Computed values

We ran r2SCAN+rVV10 and r2SCAN on Sr5In2P6 (strontium indium phosphide) in Pbam and found that its vibrational frequency with the highest IR intensity is 206 cm⁻¹, its maximum IR mode intensity is 975 km/mol, its ΣI_IR is 5645 km/mol and its highest polar LO phonon frequency is 317 cm⁻¹.
When FeOCl (iron oxychloride) in Pmmn is calculated with HSE, the Fe spin magnetic moment m_s is 3.94 Bohr magnetons.
When intermetallic Sr3Zn2 in P4/mbm is calculated with r²SCAN, the elastic modulus c11 is 34.9 GPa, the elastic modulus c12 is 9.9 GPa, the elastic modulus c13 is 21.8 GPa, the elastic modulus c33 is 25.4 GPa, the elastic modulus c44 is 15.1 GPa and the elastic modulus c66 is 11.7 GPa.
When intermetallic TaZn in Cmme is calculated with r²SCAN, the tantalum 5d density of states at the Fermi energy per eV per tantalum atom is 0.51 and the zinc 3d density of states at the Fermi energy per eV per zinc atom is 0.008.
When intermetallic Ca4CuIn3 in P4/mmm is calculated with r²SCAN, the calcium 3d density of states at the Fermi energy per eV per calcium atom is 0.42, the copper 3d density of states at the Fermi energy per eV per copper atom is 0.077, the indium 5s density of states at the Fermi energy per eV per indium atom is 0.039 and the indium 5p density of states at the Fermi energy per eV per indium atom is 0.53.
We ran r2SCAN+U shifted to the HSE06 gap on Ca2ZrVO6 in P21/c and found that its 589 nm refractive index along an indicatrix axis inclined at 23° to a is 2.21, its refractive index n for 589 nm light polarised at 11° to the c axis is 2.27 and its refractive index along the b axis at 589 nm is 2.28.
We ran r2SCAN with HSE06 band edges on a fluorine-for-selenium substitution (F_{Se}) in RhPSe in P213 and found that its (+/0) level relative to the valence band maximum is 1.50 eV and its (+/0) level's depth below the conduction band minimum is 0.35 eV.
We ran r²SCAN on K2S in Fm-3m (+3% uniaxial strain along [111], other dimensions held) and found that its calculated band gap is 2.67 eV.
When Ca4YS5 in I4/mmm is calculated with r²SCAN, the optical reflectivity R at 450 nm is 12 %, the optical reflectivity R at 550 nm is 8 %, the optical reflectivity R at 633 nm is 5 % and the optical reflectivity R at 650 nm is 4 %.
When NaAuUSe3 (sodium gold uranium selenide) in Cmcm is calculated with r2SCAN+rVV10 shifted to the HSE06 gap, the calculated optical absorption onset relative to E_g is 0.25 eV, the direct optical absorption coefficient α at λ = 589 nm is 6.0 per μm and the ideal solar cell efficiency η (thickness L = 0.5 μm, direct absorption) is 20.2 %.
We ran r2SCAN+U on Ca2TaMoO6 in P21/c and found that its conduction-band effective mass along b is 0.54 m_e, its electron effective mass m_e* along the a direction is 0.86 m_e and its effective electron mass along c* is 10 m_e.
We ran r2SCAN with HSE06 band edges on Cl on O's site in MgNb2O6 in Pbcn (site 8d at 0.08 0.12 0.59) (remark: further charges may be stable) and found that its free-to-bound emission linewidth at 300 K (hole capture in charge state 0) is 0.65 eV.